According to r²SCAN and r²SCAN+rVV10, SnAg2SrSe2S2 (No. 5) (remark: signs depend on the cell's orientation) has a r43^ion of 2.75 pm/V, a r32^ion of 2.31 pm/V, a r12^ion of -1.84 pm/V, a r61^ion of -1.48 pm/V, a r22^ion of 0.27 pm/V and a r41^ion of -0.26 pm/V.
According to r2SCAN, PdLaSbO6 (No. 149) (remark: signs depend on the cell's orientation) has a r22^ion of -0.08 pm/V and a r41^ion of -0.63 pm/V.